Calculated properties

* rhombohedral NaScTe$_{2}$ (R3m, no. 160): SevenNet-0 (machine-learned potential) unit-cell volume (hexagonal axes, 12 atoms) 392.4 Å³